compound, space group, theory, cell volume V (hexagonal axes) [Å³], number of formula units Z
Sn₃Ge₃N₈, "R3, rhombohedral", PET-OMat-S (machine-learned potential), 570.2, 3